Simulation summary

formula	space group	theory	θD^el [K]
orthorhombic LaAuTe2 (lanthanum gold telluride)	Pnnm, no. 58	PBEsol	113.8
rhombohedral NaBiZr2O6 (sodium bismuth zirconium oxide)	R3, no. 146	PBEsol	436.2